Compound; Space group; Case; Method; Remark; Result
orthorhombic O₅TiY₂; -; Y-on-Ti antisite (Y_Ti); hybrid DFT (HSE06); -; "(0/1-) level relative to the valence band maximum 0.87 eV; (0/1-) level's depth below the conduction band minimum 4.31 eV"
C₁₂H₁₄Br₂N₂Zn; C2/c; -; r2SCAN+rVV10 shifted to the HSE06 gap; -; "lowest photon energy with direct absorption coefficient α_dir ≥ 1 μm⁻¹ 5.11 eV; calculated E_onset − Eg 0.17 eV; lowest photon energy with direct absorption coefficient α_dir ≥ 10 μm⁻¹ 5.15 eV; coefficient of direct absorption for 589 nm light 0.00 per μm; ideal PCE at 0.5 μm absorber thickness (direct transitions only) 0.0 %"
ordered Ga₀.₅Al₀.₅As₀.₇₅Sb₀.₂₅; C2; -2% equibiaxial strain in (001); DFT-PBEsol; -; frequency of the lowest Γ-point optical mode (negative values denote imaginary frequencies) 67.44 cm⁻¹
ScNbTe3; P3m1; -; r2SCAN+rVV10; -; bulk modulus 39 GPa
Hf₂PtTi₃; R3̄m; -; DFT-PBEsol; -; bulk modulus 144 GPa
BPd₃; P6₃22; -; DFT (r2SCAN); metallic, and in good metals electrons carry most of the heat; "electronic thermal conductivity κe at 300 K estimated using the Wiedemann-Franz law 66 W/m·K; Pugh's ductility index (B/G) 3.76; longitudinal speed of sound 4.92 km s⁻¹; transverse sound velocity 2.18 km s⁻¹; mean sound velocity vm 2.46 km s⁻¹; TD 309 K; minimum phonon thermal conductivity 0.92 W/m·K"
Ga₃SrZn; I4mm; -; DFT (r2SCAN); -; "color coordinate L* 81; a* coordinate in CIELAB color space 2; color parameter b* 4; CIELAB chroma C* 4"
BeLi₂S₄Si; I4̄; 600 K; DFT (r2SCAN); -; "Λ_median of heat-carrying phonons 33 nm; median heat-carrier speed 3.5 km s⁻¹; median relaxation time τ of the heat carriers 8.5 ps"
ordered Ge₀.₁₈₇₅Si₀.₈₁₂₅; P1; neutral vacancy on the Ge sublattice (V_Ge), lattice site 1a (0.87 0.67 0.36), μ_Ge at the Ge-rich limit; DFT (r2SCAN); ends as Si on Ge's site beside a vacancy of Si; energy of formation 3.81 eV
CsNa₂NbO₄; I4̄2m; -3% equibiaxial strain in (001); BLYP+D3(BJ); -; "frequency of the lowest Γ-point optical mode (negative values denote imaginary frequencies) 90.31 cm⁻¹; mean electronic dielectric constant ε∞ 2.997; long-wavelength refractive index n∞ averaged over polarisation directions 1.731; optical birefringence (extraordinary minus ordinary) 0.008"
AlNi₄; I4/m; -; DFT (r2SCAN); -; "calculated density 7.96 g/cm^3; decomposition energy (negative if stable) 49 meV atom⁻¹; cohesive energy Ec 4.73 eV/atom; DOS at EF 0.87 per eV per atom"
CdK₂O₂; Pbcn; K-on-Cd antisite (K_Cd); DD-RSH-CAM; further charges may be stable; "(0/1-) level relative to the valence band maximum 1.97 eV; (0/1-) level's depth below the conduction band minimum 2.36 eV"
AsNi₂O₆Zn; P1; -; r2SCAN+U and HSE06; -; maximum polar-mode LO frequency ωLO 722 cm⁻¹
CaCo2Ge2; I4/mmm; -; rev-vdW-DF2; -; atomic volume 16.3 A^3/atom
CsMgBr3; P63/mmc; at 300 K; r2SCAN+rVV10; -; "median speed of heat-carrying phonons along the lowest-κ direction 1.2 km s⁻¹; median τph (heat carriers, lowest-κ direction) 6.1 ps"
CeKTe₆Th; Amm2; -; r2SCAN+rVV10; -; DOS at EF with SOC 0.41 per eV per atom
AgAlHg₂S₄; I4̄2m; neutral vacancy on the Ag sublattice (V_Ag), Ag-rich conditions; DFT (r2SCAN); -; energy of formation 1.12 eV
ordered Hf₂Ga₀.₅Al₀.₅C; P6̄m2; -; DFT (r2SCAN); -; "gallium electric field gradient (Vzz) -17.0 ×10²¹ V/m²; Ga quadrupolar asymmetry parameter ηQ 0.00; abs(CQ) for Ga 70.5 MHz; Ga NQR frequency ν_NQR (highest line) 35.2 MHz; aluminum electric field gradient (Vzz) -5.16 ×10²¹ V/m²; Al quadrupolar asymmetry parameter ηQ 0.00"
ordered InAs₀.₂₅P₀.₇₅; P4̄3m; As_In–In_As double antisite, charge: 0; r2SCAN+rVV10; -; formation energy of a close antisite pair 3.42 eV
GeO₅SrZr; C2/c; mobile electrons; r2SCAN + SOC; -; "peak τ-scaled power factor σS²/τ at 300 K 3.0 ×10¹⁰ W/(m K² s); peak τ-scaled power factor σS²/τ at 600 K 7.8 ×10¹⁰ W/(m K² s); peak τ-scaled power factor σS²/τ at 900 K 13 ×10¹⁰ W/(m K² s)"
AgBaMg₃; P2₁/m; -; DFT (r2SCAN); -; "barium electric field gradient (Vzz) -4.12 ×10²¹ V/m²; Ba quadrupolar asymmetry parameter ηQ 0.63; abs(CQ) for Ba 23.5 MHz; Ba NQR frequency ν_NQR (highest line) 12.5 MHz; silver electric field gradient (Vzz) 8.57 ×10²¹ V/m²; Ag quadrupolar asymmetry parameter ηQ 0.67"
EuAu2; Imma; -; DFT (r2SCAN); -; "log-log slope of magnetic moment versus volume 0.01; bulk modulus under hydrostatic loading 65.5 GPa"
ZnC₂O₄N₄H₆; Pc; -; r2SCAN+rVV10; -; calculated minimum direct band gap 5.62 eV
PtRh₆Ru₂; C2/m; -; DFT (r2SCAN); -; DOS at EF 1.07 per eV per atom
PS₂; C2; -; r2SCAN+rVV10; -; "conduction-band effective mass at 5° from the a axis 0.79 mₑ; me*[010] 0.80 mₑ; electron effective mass at 5° from the normal to the ab plane 0.97 mₑ"
BGaP₂; P3m1; -; DFT-PBEsol; -; frequency of the lowest Γ-point optical mode (negative values denote imaginary frequencies) 114.3 cm⁻¹
ScSe₂Tl; P6₃/mmc; -; r2SCAN+rVV10; -; "electron density-of-states effective mass 3.4 mₑ; Nc at 300 K 1.6e+20 cm^-3; CB1–CB2 separation 0.00 eV; hole effective mass 0.28 mₑ; effective hole mass for density of states calculations 0.34 mₑ; effective density of states in the valence band at 300 K 4.9e+18 cm^-3"
NaLi3Si6; Pnma; -; r2SCAN + SOC; -; "spin-splitting energy ΔE (VB) 0.00 meV; valence-band linear Rashba/Dresselhaus spin-splitting coefficient 0.00 eV Å; conduction-band spin splitting 0.00 meV; spin-splitting coefficient α for conduction electrons 0.00 eV Å"
TaTe₆Zr₂; C2/m; -; r2SCAN+rVV10; -; "wavelength of the reflectance dip 520 nm; reflectance at the dip 26 %"
ZrTa3Si4Te4; I4mm; -; r2SCAN+D3(BJ); -; frequency of the lowest Γ-point optical mode (negative values denote imaginary frequencies) 71.99 cm⁻¹
Fd-3m Ge(110) on Pnma Sr3GeO(100); -; -; r2SCAN+rVV10; -; "work of separation W_sep 1.62 J/m^2; shortest interfacial contact distance 2.34 angstrom; interface dipole potential 2.58 eV"
M-O₄TaY; -; W atom occupying a Ta lattice site (W_Ta); r2SCAN with HSE06 band edges; further charges may be stable; "N_unpaired (q = +1) 0.00; N_unpaired (q = 0) 1; N_unpaired (q = -1) 2; N_unpaired (q = -3) 0.00"